Task: estimate the r²SCAN+U result for ZnCoAl4O8 (space group F-43m).
Answer: Néel temperature 1.9 K, magnetic ordering temperature in the mean-field approximation 5.9 K and θCW -18 K

Task: estimate the r²SCAN+U result for NiAu2GaO6 (space group C2/c).
Answer: Néel temperature 26 K, magnetic ordering temperature in the mean-field approximation 43 K, θCW -16 K, magnon bandwidth 29 meV, highest magnon speed 9.3 km s⁻¹ and smallest spin wave velocity 4.7 km s⁻¹

Q: What does r²SCAN give for ZrVSn (space group I4/mmm) (remark: The state that began with all its spins parallel has lost its moments, and lies 192 meV per spin above this order in r2SCAN, which is far less than parallel spins do in the model. So its spins don't follow the model, and none of these values can be relied on)?
A: The Néel temperature is 745 K, the magnetic ordering temperature in the mean-field approximation is 1440 K, the θCW is -1950 K, the magnon bandwidth is 437 meV and the highest magnon speed is 130 km s⁻¹.

Q: What does r²SCAN give for Zr2CoIr (space group Amm2)?
A: The Néel temperature is 261 K, the magnetic ordering temperature in the mean-field approximation is 375 K and the θCW is 160 K.

Task: estimate the r²SCAN result for CsCrP2S7 (space group C2).
Answer: Néel temperature 7.3 K, magnetic ordering temperature in the mean-field approximation 21 K, θCW -28 K, magnon bandwidth 4.2 meV and highest magnon speed 3.1 km s⁻¹

Q: What does r²SCAN give for Ag3IrBr2F6 (space group C2/m)?
A: The Néel temperature is 34 K, the magnetic ordering temperature in the mean-field approximation is 50 K, the θCW is -59 K, the magnon bandwidth is 15 meV, the highest magnon speed is 15 km s⁻¹ and the smallest spin wave velocity is 4.0 km s⁻¹.

Q: What does r²SCAN+U give for FeSO3 (space group Pnma)?
A: The Néel temperature is 21 K, the magnetic ordering temperature in the mean-field approximation is 29 K, the θCW is -28 K, the magnon bandwidth is 3.8 meV, the highest magnon speed is 1.7 km s⁻¹ and the smallest spin wave velocity is 0.97 km s⁻¹.

Task: estimate the r²SCAN+U result for Mg2CoWO6 (space group P2_1/c).
Answer: Néel temperature 15 K, magnetic ordering temperature in the mean-field approximation 21 K, θCW -27 K, magnon bandwidth 4.1 meV, highest magnon speed 2.7 km s⁻¹ and smallest spin wave velocity 2.0 km s⁻¹

Q: What does r²SCAN+U give for hexagonal CsMnF3 (space group P6_3/mmc)?
A: The Néel temperature is 42 K, the magnetic ordering temperature in the mean-field approximation is 69 K, the θCW is -70 K, the magnon bandwidth is 9.3 meV, the highest magnon speed is 1.9 km s⁻¹ and the smallest spin wave velocity is 1.4 km s⁻¹.
Experimentally, it has a Néel temperature of 53.06 K (heat capacity) and a Curie-Weiss temperature of -91 K.

Q: What does r²SCAN give for LaCu3Fe4O12 (space group Im-3)?
A: The Néel temperature is 566 K, the magnetic ordering temperature in the mean-field approximation is 781 K, the θCW is -806 K, the magnon bandwidth is 92 meV and the highest magnon speed is 29 km s⁻¹.
As measured, it has a Néel temperature of 370 K (perovskite, approximate).

Task: estimate the r²SCAN result for Ti2NiPt (space group P4/mmm).
Answer: Néel temperature 143 K, magnetic ordering temperature in the mean-field approximation 290 K, θCW 233 K and magnon bandwidth 584 meV

Q: What does r²SCAN+U give for V4O7F5 (space group P1)?
A: The Néel temperature is 2.1 K, the magnetic ordering temperature in the mean-field approximation is 3.3 K, the θCW is -1.1 K, the magnon bandwidth is 2.0 meV, the highest magnon speed is 1.3 km s⁻¹ and the smallest spin wave velocity is 0.36 km s⁻¹.